[PBEsol+DMFT] RuIr2Co(100) [I4/mmm], 7.5 Å thick: electronic heat capacity coefficient γ = 23.284 mJ/(mol K²)
[PBEsol+DMFT] FeNi3Al4 [P4/mmm]: electronic heat capacity coefficient γ = 13.088 mJ/(mol K²)
[r2SCAN] Sc2Hf3Co2 [C2/m]: energy above hull = 71 meV/atom, cohesive energy = 5.39 eV/atom, states at Fermi level = 0.65 per eV per atom, unenhanced Sommerfeld coefficient = 10.71 mJ/(mol K²), density = 9.15 g/cm³, formation energy with spin-orbit coupling = -0.172 eV/atom
[PBEsol+DMFT] Ta2Nb3CN4 [P3m1]: electronic heat capacity coefficient γ = 6.32 mJ/(mol K²)
[PBEsol+DMFT] TaMoAu2 [Pmmm]: electronic heat capacity coefficient γ = 9.220 mJ/(mol K²)
[r2SCAN] La4NiRh [P2_1/m]: energy above hull = 38 meV/atom, cohesive energy = 4.68 eV/atom, states at Fermi level = 1.10 per eV per atom, unenhanced Sommerfeld coefficient = 15.54 mJ/(mol K²), density = 6.90 g/cm³
[r2SCAN+rVV10] CsRb2Au3Sb2 [R-3m]: vibrational entropy (50 K) = 125.6 J/(mol K), vibrational entropy (100 K) = 235.2 J/(mol K), vibrational entropy (200 K) = 364.0 J/(mol K), vibrational entropy (298 K) = 441.6 J/(mol K), vibrational entropy (600 K) = 580.0 J/(mol K), vibrational entropy (1000 K) = 681.6 J/(mol K)
[r2SCAN+rVV10] Ag2AuS2 [I4/mmm]: energy above hull = 35 meV/atom, cohesive energy = 3.34 eV/atom, states at Fermi level = 0.20 per eV per atom, unenhanced Sommerfeld coefficient = 2.40 mJ/(mol K²), density = 7.85 g/cm³, formation energy with spin-orbit coupling = -0.072 eV/atom
[r2SCAN] Ba2HfIrO6 [Fm-3m]: energy above hull = 11 meV/atom, cohesive energy = 6.21 eV/atom, states at Fermi level = 0.36 per eV per atom, unenhanced Sommerfeld coefficient = 8.6 mJ/(mol K²), density = 9.00 g/cm³, formation energy with spin-orbit coupling = -2.765 eV/atom
[r2SCAN+rVV10] Mn2PtSe6 [C2/m]: vibrational entropy (50 K) = 32.4 J/(mol K), vibrational entropy (100 K) = 103.5 J/(mol K), vibrational entropy (200 K) = 222.3 J/(mol K), vibrational entropy (298 K) = 304.2 J/(mol K), vibrational entropy (600 K) = 456.3 J/(mol K), vibrational entropy (1000 K) = 569.7 J/(mol K)
[PET-MAD, harmonic, at constant volume, on a structure that the potential relaxed and DFT didn't] La2Pd2S5 [P42/m]: harmonic heat capacity at 298 K by a learned potential = 206.1 J/(mol K)
[PBEsol+DMFT] gamma′-Ni3Al [Pm-3m], (311) surface, 4.2 Å film: electronic heat capacity coefficient γ = 28.688 mJ/(mol K²)
[r2SCAN] Y3RhSi2 [Pnma]: energy above hull = 16 meV/atom, cohesive energy = 5.44 eV/atom, states at Fermi level = 0.48 per eV per atom, unenhanced Sommerfeld coefficient = 6.72 mJ/(mol K²), density = 5.21 g/cm³
[PBEsol+DMFT] Mn2AlGe [I4mm], +1% uniaxial strain along [110]: electronic heat capacity coefficient γ = 11.200 mJ/(mol K²)
[r2SCAN] astrakhanite-type Na2Cd(SO4)2·4H2O: vibrational entropy (50 K) = 40 J/(mol K), vibrational entropy (100 K) = 127 J/(mol K), vibrational entropy (200 K) = 282 J/(mol K), vibrational entropy (298 K) = 408 J/(mol K), vibrational entropy (600 K) = 698 J/(mol K), vibrational entropy (1000 K) = 952 J/(mol K)
[r2SCAN+rVV10] Sn3TeSe2 [P-3m1]: energy above hull = 34 meV/atom, cohesive energy = 3.43 eV/atom, states at Fermi level = 0.009 per eV per atom, unenhanced Sommerfeld coefficient = 0.12 mJ/(mol K²), density = 6.28 g/cm³, formation energy with spin-orbit coupling = -0.368 eV/atom
[r2SCAN+U] Ni3O4 [C2/m]: energy above hull = 57 meV/atom, states at Fermi level = 0.03 per eV per atom, unenhanced Sommerfeld coefficient = 0.56 mJ/(mol K²), density = 5.79 g/cm³
[PBEsol+DMFT] FeBe3 [P4/mmm], -1.6% [110] uniaxial strain (remark: not the ground state): electronic heat capacity coefficient γ = 21.856 mJ/(mol K²)
[r2SCAN] D019 WCo3 [P63/mmc]: isochoric heat capacity (50 K) = 15.2 J/(mol K), isochoric heat capacity (100 K) = 50.8 J/(mol K), isochoric heat capacity (200 K) = 82.4 J/(mol K), isochoric heat capacity (298 K) = 91.2 J/(mol K), isochoric heat capacity (600 K) = 97.6 J/(mol K), isochoric heat capacity (1000 K) = 98.8 J/(mol K)
[r2SCAN] Sc6Ir5Ag [Immm]: energy above hull = 19 meV/atom, cohesive energy = 6.20 eV/atom, states at Fermi level = 0.38 per eV per atom, unenhanced Sommerfeld coefficient = 10.7 mJ/(mol K²), density = 10.88 g/cm³, formation energy with spin-orbit coupling = -0.962 eV/atom
[r2SCAN] AgPS3 [C2/m]: isochoric heat capacity (50 K) = 39.0 J/(mol K), isochoric heat capacity (100 K) = 66.5 J/(mol K), isochoric heat capacity (200 K) = 95.0 J/(mol K), isochoric heat capacity (298 K) = 108.0 J/(mol K), isochoric heat capacity (600 K) = 120.0 J/(mol K), isochoric heat capacity (1000 K) = 123.0 J/(mol K)
[r2SCAN+rVV10] La6Bi2Te3Se [C2/m]: energy above hull = 18 meV/atom, cohesive energy = 5.12 eV/atom, states at Fermi level = 0.43 per eV per atom, unenhanced Sommerfeld coefficient = 12.2 mJ/(mol K²), density = 7.04 g/cm³, formation energy with spin-orbit coupling = -1.726 eV/atom
[r2SCAN] Ba2Pd4Ge3Sb [P-4m2]: energy above hull = 55 meV/atom, cohesive energy = 4.17 eV/atom, states at Fermi level = 0.52 per eV per atom, unenhanced Sommerfeld coefficient = 12.3 mJ/(mol K²), density = 7.86 g/cm³, formation energy with spin-orbit coupling = -0.705 eV/atom
[r2SCAN] scandium monogermanide (ScGe) [I4_1/amd]: energy above hull = 24 meV/atom, cohesive energy = 4.82 eV/atom, states at Fermi level = 0.75 per eV per atom, unenhanced Sommerfeld coefficient = 3.52 mJ/(mol K²), density = 5.12 g/cm³